DFT results

We ran DFT (r2SCAN) on Pt5SiSb (space group P4/mmm) and found that its absorption of a small sphere in water (400 to 700 nm) is 11 μm²/μm³ and its absorption of a small sphere in water (700 to 1350 nm) is 3.5 μm²/μm³.
We ran r2SCAN+rVV10 on trigonal Pt2RhTe6 (space group P-31m) and found that its interband ε2 (3 eV) is 13 and its interband ε2 (5 eV) is 6.2.